Computed values

ilmenite TiSnO3; TASK; computed excess of the least direct gap over the band gap in TASK 0.30 eV
LiAlSe2 in P-4m2, tetragonal; TASK; computed excess of the least direct gap over the band gap in TASK 0.08 eV
KBaRhMoO6 in F-43m, cubic; TASK; computed excess of the least direct gap over the band gap in TASK 0.00 eV